First-principles data

formula & space group & method & result \\
\hline
monoclinic Ba₂AlH₇ & C2/c & hybrid DFT (HSE06) & electronic contribution to the dielectric constant 3.92; refractive index n 1.98; birefringence Δn 0.047; below-gap reflectance 0.108; αe 16.6 Å³ per formula unit \\
Zr6MoAu & I4/mmm & DFT (r2SCAN) & average Bader charge of Zr 0.50 e; average Bader charge of Mo -1.17 e; average Bader charge of Au -1.81 e \\